Computed values

HfTiGaC (P3̄m1) | r2SCAN | volume 15.0 Å^3/atom